BaZnF4 (R-3m) by PET-OMat-S (machine-learned potential) -> conventional cell volume (hexagonal axes) 283.5 Å³, number of atoms in the cell 18
Eu2SBr2 (P-3m1) by r²SCAN+rVV10 -> conventional cell volume (5 atoms) 152.9 Å³
MoH3F3 (R3m) by r²SCAN+D3(BJ) -> conventional cell volume (hexagonal axes, Z = 3) 172.8 Å³
WNi3 (P63/mmc) by PBEsol -> conventional cell volume 92.32 Å³, number of formula units Z 2
layered Li2MnO3 (C2/m) by r²SCAN+U -> conventional cell volume 197.3 Å³, number of atoms in the cell 24, volume per atom 8.220 Å³
Na5(CN2)2(N3) (Cm) by r²SCAN+rVV10 -> conventional cell volume 377.4 Å³, number of atoms in the cell 28, volume per atom 13.48 Å³
chalcocyanite (CuSO4) by r2SCAN -> conventional cell volume (Z = 4) 272.6 Å³, volume per atom 11.36 Å³
Cd2PbO4 (Pbam) by PBEsol -> conventional cell volume 188.2 Å³, number of atoms in the cell 14, volume per atom 13.44 Å³
AlInO2Cl2 (Pmm2) by rVV10 -> conventional cell volume (6 atoms) 104.7 Å³
C16 Al2Cu by PBEsol -> conventional cell volume (Z = 4) 174.3 Å³
Tl4MgBr6 (P4/mnc) by r²SCAN+rVV10 -> conventional cell volume 676.9 Å³, number of atoms in the cell 22
Ni3RuGe2 (Pmc21) by r2SCAN -> conventional cell volume (12 atoms) 147.4 Å³, volume per atom 12.28 Å³
Sr3Hg2 (P4/mbm) by PBE -> conventional cell volume (Z = 2) 373.0 Å³, volume per atom 37.30 Å³
CuPtSe2 (Immm) by r²SCAN+rVV10 -> conventional cell volume (Z = 2) 159.1 Å³
Ni2Cu5Sn4Sb4 (P-3m1) by r2SCAN -> conventional cell volume 286.6 Å³, number of atoms in the cell 15, volume per atom 19.11 Å³
SnGeSi2O8 (Immm) by rigid-ion Morse (force field) -> conventional cell volume 227.5 Å³, number of formula units Z 2, volume per atom 9.480 Å³
KC8Br (Pmmm) by r²SCAN+rVV10 -> conventional cell volume 144.8 Å³, number of atoms in the cell 10, volume per atom 14.48 Å³
Tl3TeBr (C2/m) by HSE06 -> conventional cell volume 765.9 Å³, number of formula units Z 4
YHfSb (P4/nmm) by r2SCAN -> conventional cell volume 150.2 Å³, number of formula units Z 2
KLiNb2Se6 (R32) by PBE -> conventional cell volume (hexagonal axes) 747.2 Å³, number of atoms in the cell 30, volume per atom 24.91 Å³
NiAuAg6In4 (Cm) by LDA -> conventional cell volume 412.8 Å³, number of formula units Z 2
LaSbO4 (C2/c) by PBEsol -> conventional cell volume 331.3 Å³, number of formula units Z 4
RhCo4Ni (P3m1) by PET-OMat-S (machine-learned potential) -> conventional cell volume 69.34 Å³, number of formula units Z 1, volume per atom 11.56 Å³
Cu4Mn2SnPtS8 (Amm2) by PBEsol -> conventional cell volume (Z = 2) 591.7 Å³